DFT results

compound  symmetry  functional  result
CH3NH3C4H5O6  P1  r²SCAN+rVV10  unit cell volume 188.8 Å³; number of formula units Z 1
Ag3Ga  Pm-3m, cubic  HSE06  unit cell volume 69.31 Å³; number of formula units Z 1; volume per atom 17.33 Å³
MgLaAg2Zn2  P-3m1, trigonal  r²SCAN+D3(BJ)  unit cell volume 122.6 Å³; number of atoms in the cell 6
TaP  Fm-3m, cubic  PET-OMat-S (machine-learned potential)  unit cell volume (Z = 4) 129.4 Å³; volume per atom 16.17 Å³
V2CrFe  Fm-3m  MACE-MPA-0 (machine-learned potential)  unit cell volume 193.6 Å³; number of formula units Z 4
La2Ni2AsP  P-6m2  PBEsol  unit cell volume (6 atoms) 115.3 Å³
A15 Zr3Au  -  PET-OMATPES (a learned potential that was trained on r²SCAN), at its own relaxed structure and not DFT's  unit cell volume 167.2 Å³; number of formula units Z 2; volume per atom 20.90 Å³
LaPt4Al3  R-3m, rhombohedral  optB88-vdW  unit cell volume (hexagonal axes) 437.5 Å³; number of formula units Z 3; volume per atom 18.23 Å³
CaZnSiGeN4  I-4  PBEsol  unit cell volume 189.6 Å³; number of atoms in the cell 16
Mg8Hg8Cd16TeSe31  Cm  HSEsol  unit cell volume 3552 Å³; number of atoms in the cell 128
LiI  P6_3/mmc, hexagonal  r2SCAN  unit cell volume (Z = 2) 108.5 Å³
Sr2Br3  P63mc  r2SCAN  unit cell volume (Z = 4) 668.0 Å³